Calculated properties

When H1 K1 O6 Ru2 (#9) is calculated with r²SCAN, the computed minimum vertical gap between the valence and conduction bands is 0.37 eV.
When Au1 Co1 O2 (#166) is calculated with HSE, the computed minimum vertical gap between the valence and conduction bands is 2.43 eV.
When Ba5 K2 Sb4 (#111) is calculated with HSE, the computed minimum vertical gap between the valence and conduction bands is 1.65 eV.
When F6 Ni1 V1 (#2) is calculated with r²SCAN+U, the computed minimum vertical gap between the valence and conduction bands is 1.44 eV.
We ran HSE on Ba1 Cl3 Na1 (#63) and found that its computed minimum vertical gap between the valence and conduction bands is 6.42 eV.
When Cl2 Cs1 Li1 (#129) is calculated with HSE, the computed minimum vertical gap between the valence and conduction bands is 6.86 eV.
When Ca2 F6 Pb1 (#174) is calculated with HSE, the computed minimum vertical gap between the valence and conduction bands is 5.26 eV, the density is 5.54 g/cm³ and the decomposition energy (negative if stable) is 65 meV per atom.
When RbBrF2 (C2/m) is calculated with HSE, the computed minimum vertical gap between the valence and conduction bands is 5.08 eV.
When F2 Hg2 O3 S1 (#6) is calculated with HSE, the computed minimum vertical gap between the valence and conduction bands is 3.80 eV.
When Be4 S5 Zn1 (#82) is calculated with HSE, the computed minimum vertical gap between the valence and conduction bands is 4.66 eV, the density is 2.84 g/cm³ and the decomposition energy (negative if stable) is 17 meV per atom.
We ran r²SCAN+rVV10 on Ac1 Ag1 Se2 (#166) and found that its computed minimum vertical gap between the valence and conduction bands is 2.28 eV.
We ran HSE on KTlI2 (I4/mmm) and found that its computed minimum vertical gap between the valence and conduction bands is 3.75 eV.
When B2 F4 H4 Na2 (#38) is calculated with HSE, the computed minimum vertical gap between the valence and conduction bands is 7.58 eV.
We ran r²SCAN+rVV10 on Br9 Os1 S1 (#1) and found that its computed minimum vertical gap between the valence and conduction bands is 0.75 eV.
When zinc telluride (#216) is calculated with HSE, the computed minimum vertical gap between the valence and conduction bands is 2.30 eV. In experiments on it, the band gap is 2.3 eV (zincblende).
When N3 Ta1 Th1 (#167) is calculated with r²SCAN+rVV10, the computed minimum vertical gap between the valence and conduction bands is 1.07 eV.
We ran HSE on As1 Cu1 F2 Sr2 (#194) and found that its computed minimum vertical gap between the valence and conduction bands is 1.14 eV.
We ran HSE on Al1 Be1 N2 Na1 (#10) and found that its computed minimum vertical gap between the valence and conduction bands is 3.99 eV.
We ran HSE on Cd1 K1 P7 (#146) and found that its computed minimum vertical gap between the valence and conduction bands is 2.27 eV.
When Ag1 K1 Nb2 O6 (#146) is calculated with HSE, the computed minimum vertical gap between the valence and conduction bands is 3.72 eV.
When B2 Be1 C2 (#26) is calculated with r²SCAN, the computed minimum vertical gap between the valence and conduction bands is 1.48 eV.
When F3 Fe1 Ni1 O1 (#31) is calculated with r²SCAN+rVV10, the computed minimum vertical gap between the valence and conduction bands is 1.90 eV.
We ran r²SCAN on Ba1 F4 N1 Ta1 (#75) and found that its computed minimum vertical gap between the valence and conduction bands is 2.61 eV.
When sodium fluoroberyllate (#164) is calculated with r²SCAN, the computed minimum vertical gap between the valence and conduction bands is 7.50 eV.